r2SCAN gives monoclinic AlInN₄Sc₂ (C2/m, no. 12) a conventional cell volume of 175.9 Å³ and a number of formula units Z of 2.
PBEsol gives orthorhombic GeO₃Zn (Amm2, no. 38) a conventional cell volume (10 atoms) of 142.6 Å³ and a volume per atom of 14.26 Å³.
rVV10 predicts that W2V2SSe7 (P3m1) has a conventional cell volume of 249.8 Å³ and a number of formula units Z of 1.
r2SCAN predicts that tetragonal DyFO (P4/nmm, no. 129) has a conventional cell volume of 79.44 Å³ and a number of atoms in the cell of 6.